Computed values

With DFT-r2SCAN, we obtain for a (331)-oriented surface of SnNi4Lu [F-43m, cubic] (no spin) a γ_surf of 1.8 J m-2.
Calculations on AgY2S [Cmcm, orthorhombic] with DFT-r2SCAN (remark: metallic, and in good metals electrons carry most of the heat) yield an electronic thermal conductivity κ_e at 300 K estimated using the Wiedemann-Franz law of 18 W/m-K, a ratio of bulk modulus to shear modulus of 2.60, a longitudinal sound velocity v_L of 4.67 km/s, a transverse wave speed c_T of 2.36 km/s, an average sound velocity of 2.64 km/s, a Debye temp. of 276 K and a κ_min of 0.64 W/m-K.